{"formula": "chromium(II) hydride (CrH₂)", "sg": "#139", "xc": "DFT (r2SCAN)", "formation energy relative to the convex hull [meV atom⁻¹]": 0.0, "cohesive energy (E_coh) [eV per atom]": 2.72, "electronic density of states at the Fermi level N(E_F) [per eV per atom]": 0.18, "γ_band [mJ/(mol K²)]": 1.29, "crystal density [g cm⁻³]": 4.45}
{"formula": "amorphous Se-Ge (42 at.% Ge, balance Se)", "xc": "r2SCAN+rVV10", "remark": "a learned potential made the glass", "lattice vibrational entropy at room temperature [k_B per atom]": 4.81, "E_ZPE [meV atom⁻¹]": 27.1}
{"formula": "copper silicide (Cu₇Si)", "sg": "#225", "xc": "DFT (r2SCAN)", "formation energy relative to the convex hull [meV atom⁻¹]": 12, "cohesive energy (E_coh) [eV per atom]": 4.03, "electronic density of states at the Fermi level N(E_F) [per eV per atom]": 0.23, "γ_band [mJ/(mol K²)]": 4.32, "crystal density [g cm⁻³]": 8.53}
{"formula": "Hf₃Ga₃Al intermetallic", "sg": "#63", "xc": "DFT (r2SCAN)", "formation energy relative to the convex hull [meV atom⁻¹]": 22, "cohesive energy (E_coh) [eV per atom]": 5.01, "electronic density of states at the Fermi level N(E_F) [per eV per atom]": 0.45, "γ_band [mJ/(mol K²)]": 7.42, "crystal density [g cm⁻³]": 10.21, "E_form (SOC) [eV per atom]": -0.556}
{"formula": "La₄RhAg₂In intermetallic", "sg": "#166", "xc": "PBEsol+DMFT", "electronic specific heat coefficient C_el/T [mJ/(mol K²)]": 10.888}
{"formula": "NbMoSeTe₃", "sg": "#156", "xc": "PBEsol+DMFT", "electronic specific heat coefficient C_el/T [mJ/(mol K²)]": 10.986}
{"formula": "Li4Ga3Si3O12Cl", "sg": "P-43n", "xc": "DFT (r2SCAN)", "isochoric heat capacity C_V at T = 50 K [J/(mol K)]": 53, "isochoric heat capacity C_V at T = 100 K [J/(mol K)]": 150, "isochoric heat capacity C_V at T = 200 K [J/(mol K)]": 301, "isochoric heat capacity C_V at T = 298 K [J/(mol K)]": 393, "isochoric heat capacity C_V at T = 600 K [J/(mol K)]": 508, "isochoric heat capacity C_V at T = 1000 K [J/(mol K)]": 547}
{"formula": "Zr₂CrMnCo₂ intermetallic", "sg": "#63", "case": "+3% biaxial strain in the (100) plane", "xc": "PBEsol+DMFT", "electronic specific heat coefficient C_el/T [mJ/(mol K²)]": 51.552}
{"formula": "SrMgZn₁₀ intermetallic", "sg": "#47", "xc": "DFT (r2SCAN)", "formation energy relative to the convex hull [meV atom⁻¹]": 87, "cohesive energy (E_coh) [eV per atom]": 1.65, "electronic density of states at the Fermi level N(E_F) [per eV per atom]": 0.27, "γ_band [mJ/(mol K²)]": 7.8, "crystal density [g cm⁻³]": 6.20}
{"formula": "Rb2PaOs3O12", "sg": "C2", "xc": "DFT (r2SCAN)", "formation energy relative to the convex hull [meV atom⁻¹]": 28, "cohesive energy (E_coh) [eV per atom]": 5.51, "electronic density of states at the Fermi level N(E_F) [per eV per atom]": 0.30, "γ_band [mJ/(mol K²)]": 12.8, "crystal density [g cm⁻³]": 6.87, "E_form (SOC) [eV per atom]": -1.842}
{"formula": "Ba2Cu3S5", "sg": "Cmmm", "case": "+3% biaxial strain in the (001) plane", "xc": "PBEsol+DMFT", "electronic specific heat coefficient C_el/T [mJ/(mol K²)]": 9.99}
{"formula": "CaRu₂S₅O", "sg": "#8", "case": "+1% uniaxial strain along [100]", "xc": "PBEsol+DMFT", "electronic specific heat coefficient C_el/T [mJ/(mol K²)]": 10.656}
{"formula": "CoPt₂In₃ intermetallic", "sg": "#164", "xc": "PBEsol+DMFT", "electronic specific heat coefficient C_el/T [mJ/(mol K²)]": 44.982}
{"formula": "CaPtGa intermetallic", "sg": "#62", "xc": "DFT (r2SCAN)", "formation energy relative to the convex hull [meV atom⁻¹]": 0.0, "cohesive energy (E_coh) [eV per atom]": 4.52, "electronic density of states at the Fermi level N(E_F) [per eV per atom]": 0.55, "γ_band [mJ/(mol K²)]": 3.87, "crystal density [g cm⁻³]": 8.52, "E_form (SOC) [eV per atom]": -0.968}
{"formula": "NbWMo4", "sg": "Cmmm", "xc": "PBEsol+DMFT", "electronic specific heat coefficient C_el/T [mJ/(mol K²)]": 7.824}
{"formula": "rock-salt TiN", "sg": "Fm-3m", "expt.": "Sommerfeld coefficient 3.3 mJ/(mol K²) (B1, low-temperature specific heat)", "xc": "PBEsol+DMFT", "electronic specific heat coefficient C_el/T [mJ/(mol K²)]": 2.348}